[r2SCAN+U] trigonal silver nickel ruthenium fluoride (AgNiRuF6) [#163]: avg. Bader vol. (Ag) = 20.2 Å³, avg. Bader vol. (Ni) = 9.0 Å³, avg. Bader vol. (Ru) = 12.5 Å³, avg. Bader vol. (F) = 14.0 Å³
[r2SCAN + spin-orbit coupling] tetragonal Ni4Rh3 intermetallic [#139]: total spin magnetisation (μ₀M_spin) = 0.83 T
[r²SCAN] monoclinic Ca2TiO(PO4)2 [#9]: Fröhlich α (electrons) = 8.10, average LO phonon energy = 62 meV
[r2SCAN with HSE06 band edges] hexagonal magnesium boron nitride, B-site Be (Be_B) (remark: further charges may be stable): acceptor level (-1/0) above E_v = 0.80 eV, acceptor level (-1/0) below E_c = 1.74 eV
[GGA-PBEsol] chalcopyrite copper indium sulfide [#122], ε_[100] = +1%, uniaxial: E(ε) − E(0) = 0.261 meV per atom, σ_uniaxial (tensile > 0) = 0.446 GPa
[r²SCAN] hexagonal strontium cobalt boride (SrCo3B2) [#191]: ρλ product along the least favorable axis = 21.2 ×10⁻¹⁶ Ω m²
[r²SCAN] tetragonal Sc2Ni9Al intermetallic [#123]: C11 = 249 GPa, C12 = 129 GPa, C13 = 141 GPa, C33 = 240 GPa, C44 = 116 GPa, C66 = 110 GPa
[GGA-PBEsol] rhombohedral niobium silver carbide (Nb2AgC) [#166]: density of states within about 0.2 eV of the Fermi energy = 0.490 states/eV per atom, mean Fermi velocity ⟨v_F⟩ = 4.521 10⁵ m/s, arithmetic mean of the Voigt and Reuss shear moduli = 88.97 GPa, VRH Young's modulus = 228.3 GPa, C11 = 330.6 GPa, C12 = 99.00 GPa
[r2SCAN with HSE06 band edges] orthorhombic lanthanum gallium oxide (La3GaO6) [#36], Ga-site Cr (Cr_Ga), in the growth limit that most favours this defect: defect formation energy at mid-gap = 0.61 eV
[r²SCAN] monoclinic ScZr2Zn intermetallic [#8]: Im ε_inter at ħω = 0.5 eV = 65, Im ε_inter at ħω = 0.75 eV = 51, Im ε_inter at ħω = 1 eV = 46, Im ε_inter at ħω = 1.25 eV = 36, Im ε_inter at ħω = 1.5 eV = 30, Im ε_inter at ħω = 2 eV = 22
[r2SCAN+rVV10] triclinic C10H22PPt [#2]: conduction-band density-of-states effective mass = 7.4 m₀, effective density of states for electrons at T = 300 K = 5.1e+20 per cm³, energy separation between the two lowest conduction bands = 0.54 eV, hole effective mass = 45 m₀, density-of-states mass m_d* for holes = 18 m₀, hole effective density of states (Nv) at 300 K = 1.9e+21 per cm³
[r²SCAN] HfTa5Mn6 [Cmmm]: Im ε_inter at ħω = 0.5 eV = 5.0, Im ε_inter at ħω = 0.75 eV = 8.8, Im ε_inter at ħω = 1 eV = 10, Im ε_inter at ħω = 1.25 eV = 12, Im ε_inter at ħω = 1.5 eV = 21, Im ε_inter at ħω = 2 eV = 34